ScAg (space group #129)
functional: LAK
unit-cell volume (4 atoms): 86.85 Å³

Mg2HfIn3 (space group #65)
functional: r²SCAN
volume of the unit cell (Z = 2): 257.8 Å³
volume per atom: 21.48 Å³

Zn3SeTe2 (space group #156)
functional: Stillinger-Weber (force field)
cell volume V (6 atoms): 158.9 Å³

LiMn2Ti3O8 (space group #12)
functional: r²SCAN
volume of the unit cell: 316.4 Å³
number of formula units Z: 2

KBiSn2O6 (space group Pmm2)
functional: MACE-MPA-0 (machine-learned potential)
unit cell volume: 141.7 Å³
number of formula units Z: 1

CdMg3O4 (space group Pm)
functional: GGA-PBE
unit cell volume: 106.3 Å³
number of formula units Z: 1

Y2PTe2S (space group P-3m1)
functional: r²SCAN
unit-cell volume: 148.2 Å³
number of formula units Z: 1
volume per atom: 24.70 Å³

DyAg2In (space group #225)
functional: PET-OMat-S (machine-learned potential)
volume of the unit cell: 341.4 Å³
number of formula units Z: 4

RuPdP4 (space group P21)
functional: r²SCAN+rVV10
unit cell volume (Z = 2): 184.3 Å³

PtAgCu2 (space group #139)
functional: EAM (force field)
unit-cell volume: 108.2 Å³
number of atoms in the cell: 8
volume per atom: 13.52 Å³

BSiSbN4 (space group #146)
functional: GGA-PBEsol
unit-cell volume (hexagonal axes): 308.9 Å³
number of atoms in the cell: 21

boron suboxide (space group #166)
functional: r²SCAN
cell volume (hexagonal axes): 307.4 Å³
number of formula units Z: 6

pre-perovskite PbTiO3 (space group I4/m)
functional: GGA-PBEsol
unit cell volume (Z = 8): 578.8 Å³
volume per atom: 14.47 Å³

Ta (space group I4/mmm)
functional: GGA-PBE
conventional cell volume (2 atoms): 37.26 Å³

Ag2IBr (space group #47)
functional: r²SCAN+rVV10
cell volume (12 atoms): 309.2 Å³

La3Ru (space group #62)
functional: r²SCAN
unit-cell volume (Z = 4): 498.4 Å³